orthorhombic CuCoGeS4 [Imma]
functional: r²SCAN
absolute value of the nuclear quadrupole coupling constant of cobalt: 14.0 MHz
maximum cobalt nuclear quadrupole resonance (NQR) frequency: 2.81 MHz
Ge-site Vzz: -3.19 ×10²¹ V/m²
ηQ(Ge): 0.11
absolute value of the nuclear quadrupole coupling constant of germanium: 15.1 MHz
maximum germanium nuclear quadrupole resonance (NQR) frequency: 2.52 MHz

CaScPt2Ga2 [P-3m1]
functional: r²SCAN
absolute value of the nuclear quadrupole coupling constant of scandium: 1.73 MHz
maximum scandium nuclear quadrupole resonance (NQR) frequency: 0.372 MHz
Ga-site Vzz: 14.4 ×10²¹ V/m²
ηQ(Ga): 0.00
absolute value of the nuclear quadrupole coupling constant of gallium: 59.4 MHz
maximum gallium nuclear quadrupole resonance (NQR) frequency: 29.7 MHz

orthorhombic ZrTi2Si [Cmcm]
functional: r²SCAN
absolute value of the nuclear quadrupole coupling constant of titanium: 10.3 MHz
maximum titanium nuclear quadrupole resonance (NQR) frequency: 2.18 MHz
Si-site Vzz: -0.54 ×10²¹ V/m²
ηQ(Si): 0.74

monoclinic Cs5BaTaP4 [Cc]
functional: r2SCAN+rVV10
absolute value of the nuclear quadrupole coupling constant of tantalum: 296 MHz
maximum tantalum nuclear quadrupole resonance (NQR) frequency: 58.6 MHz

monoclinic NaLiNpS3 [P2_1/m]
functional: r²SCAN
absolute value of the nuclear quadrupole coupling constant of lithium: 0.064 MHz
maximum lithium nuclear quadrupole resonance (NQR) frequency: 0.032 MHz

SrDy2Al2O7 [I4/mmm]
functional: r²SCAN
absolute value of the nuclear quadrupole coupling constant of aluminum: 5.71 MHz
maximum aluminum nuclear quadrupole resonance (NQR) frequency: 1.71 MHz

orthorhombic LaMnGe3 [Cmmm]
functional: r²SCAN
absolute value of the nuclear quadrupole coupling constant of manganese: 23.5 MHz
maximum manganese nuclear quadrupole resonance (NQR) frequency: 7.06 MHz

hexagonal Sr2RuGa3 [P6_3/mmc]
functional: r²SCAN
absolute value of the nuclear quadrupole coupling constant of ruthenium: 70.0 MHz
maximum ruthenium nuclear quadrupole resonance (NQR) frequency: 21.0 MHz
Ga-site Vzz: -11.4 ×10²¹ V/m²
ηQ(Ga): 0.27
absolute value of the nuclear quadrupole coupling constant of gallium: 47.3 MHz
maximum gallium nuclear quadrupole resonance (NQR) frequency: 23.9 MHz

tetragonal SrMg9Zn2 [I4_1/amd]
functional: r²SCAN
absolute value of the nuclear quadrupole coupling constant of zinc: 7.19 MHz
maximum zinc nuclear quadrupole resonance (NQR) frequency: 1.97 MHz

C8H12BClN4Se2Zn [P-1]
functional: r2SCAN+rVV10
absolute value of the nuclear quadrupole coupling constant of boron: 1.39 MHz
maximum boron nuclear quadrupole resonance (NQR) frequency: 0.758 MHz
Cl-site Vzz: 12.0 ×10²¹ V/m²
ηQ(Cl): 0.04
absolute value of the nuclear quadrupole coupling constant of chlorine: 23.7 MHz
maximum chlorine nuclear quadrupole resonance (NQR) frequency: 11.9 MHz

tetragonal BiMnRuO6 [P4_2nm]
functional: r2SCAN+U
absolute value of the nuclear quadrupole coupling constant of manganese: 53.2 MHz
maximum manganese nuclear quadrupole resonance (NQR) frequency: 15.2 MHz
Ru-site Vzz: 10.9 ×10²¹ V/m²
ηQ(Ru): 0.41
absolute value of the nuclear quadrupole coupling constant of ruthenium: 121 MHz
maximum ruthenium nuclear quadrupole resonance (NQR) frequency: 35.2 MHz

orthorhombic Ba3Ge2Bi2 [Immm]
functional: r2SCAN+rVV10
absolute value of the nuclear quadrupole coupling constant of bismuth: 547 MHz
maximum bismuth nuclear quadrupole resonance (NQR) frequency: 88.6 MHz

monoclinic C7H7CaNO6 [C2/c]
functional: r2SCAN+rVV10
absolute value of the nuclear quadrupole coupling constant of nitrogen: 4.36 MHz
maximum nitrogen nuclear quadrupole resonance (NQR) frequency: 3.56 MHz

tetragonal Sc2Ru5B2Sb [P4/mbm]
functional: r²SCAN
absolute value of the nuclear quadrupole coupling constant of boron: 0.089 MHz
maximum boron nuclear quadrupole resonance (NQR) frequency: 0.045 MHz
Sb-site Vzz: 17.0 ×10²¹ V/m²
ηQ(Sb): 0.00
absolute value of the nuclear quadrupole coupling constant of antimony: 223 MHz
maximum antimony nuclear quadrupole resonance (NQR) frequency: 67.0 MHz

orthorhombic Co3Ga2Ge [Cmmm]
functional: r²SCAN
absolute value of the nuclear quadrupole coupling constant of germanium: 11.9 MHz
maximum germanium nuclear quadrupole resonance (NQR) frequency: 1.95 MHz

cubic Hf3Ni3Sb4 [I-43d]
functional: r²SCAN
absolute value of the nuclear quadrupole coupling constant of nickel: 7.22 MHz
maximum nickel nuclear quadrupole resonance (NQR) frequency: 3.61 MHz
Sb-site Vzz: -10.7 ×10²¹ V/m²
ηQ(Sb): 0.00
absolute value of the nuclear quadrupole coupling constant of antimony: 140 MHz
maximum antimony nuclear quadrupole resonance (NQR) frequency: 42.1 MHz